Calculated properties

Ca4AsBr5 (C2/m) | r²SCAN+rVV10 | average net Bader charge per Ca atom 1.51 e | average net Bader charge per As atom -1.99 e | average net Bader charge per Br atom -0.81 e
La<sub>5</sub>Cu<sub>2</sub>Zn (I4/mcm) | DFT-r2SCAN | average net Bader charge per La atom 0.85 e | average net Bader charge per Cu atom -1.38 e | average net Bader charge per Zn atom -1.49 e
KLiNp<sub>2</sub>Se<sub>4</sub> (Cmcm) | r²SCAN+rVV10 | average net Bader charge per K atom 0.83 e | average net Bader charge per Li atom 0.87 e | average net Bader charge per Np atom 1.78 e | average net Bader charge per Se atom -1.31 e
NaYbCu<sub>2</sub>F<sub>8</sub> (I422) | r²SCAN+U | average net Bader charge per Na atom 0.91 e | average net Bader charge per Yb atom 2.36 e | average net Bader charge per Cu atom 1.43 e | average net Bader charge per F atom -0.77 e
C6H7Cl2N (P-1) | r²SCAN+rVV10 | average net Bader charge per C atom 0.18 e | average net Bader charge per H atom 0.20 e | average net Bader charge per N atom -1.37 e | average net Bader charge per Cl atom -0.54 e
Cd<sub>2</sub>As<sub>3</sub>At (C2/c) | r²SCAN+rVV10 | average net Bader charge per Cd atom 0.60 e | average net Bader charge per As atom -0.25 e | average net Bader charge per At atom -0.45 e
CrFeSb<sub>4</sub> (P2/m) | DFT-r2SCAN | average net Bader charge per Cr atom 0.71 e | average net Bader charge per Fe atom 0.12 e | average net Bader charge per Sb atom -0.21 e
V5Cr4Mn (P4/mmm) | DFT-r2SCAN | average net Bader charge per V atom 0.49 e | average net Bader charge per Cr atom -0.44 e | average net Bader charge per Mn atom -0.69 e